DFT results

Within PBE, ordered Na0.75Li0.25I in Pm-3m (remark: doubtful: the cell and its end members may not have kept one structure) is found to have a formation energy referenced to the Fm-3m phases of NaI and LiI of 16.80 meV/atom.